[r2SCAN meta-GGA] In5Se (P4/mmm): width of the photon-energy range with hyperbolic dispersion = 0.00 eV, mean interband ε″ (800–2500 nm) = 76
[r2SCAN meta-GGA] CaYPd8B2 (P6/mmm) (remark: metallic, and in good metals electrons carry most of the heat): B/G = 2.65, compressional wave velocity = 5.02 km/s, transverse sound velocity = 2.51 km/s, mean acoustic wave velocity = 2.82 km/s, Debye temperature θD = 334 K, minimum phonon thermal conductivity = 0.89 W/(m K)
[r2SCAN meta-GGA] ScPt2In7 (I4/mmm): width of the photon-energy range with hyperbolic dispersion = 0.00 eV, mean interband ε″ (800–2500 nm) = 36
[r²SCAN+rVV10] NiMnFeS3 (P21/m): elastic stiffness constant C46 = 16.3 GPa
[HSE12s] MgSc3Fe2 (P4/mmm), (110) surface, 11.0 Å film: magnetization M = 0.7 μ_B/atom
[HSE06 hybrid DFT] Ag2SnBiTe4 (P2/m), neutral antisite Ag on the Sn sublattice (Ag_Sn), periodic cell with 32 atoms: mean density of states in a window of roughly ±0.4 eV centred on EF = 0.292 states/eV per atom
[r²SCAN+rVV10] VMoTe2Cl2 (P3m1): density ρ = 5.48 g/cm3, formation energy ΔEcp relative to the most competing phases = 9 meV atom⁻¹, E_coh = 4.12 eV atom⁻¹
[r2SCAN meta-GGA] ErFe4Al9Si6 (P42/nmc): Drude plasma energy ħΩ_p = 0.54 eV, vF,rms = 2.04 ×10⁵ m/s, ρλ = 402 ×10⁻¹⁶ Ω m², smallest intraband plasma frequency = 0.51 eV, ωp,max = 0.59 eV, best-axis ρλ = 316 ×10⁻¹⁶ Ω m²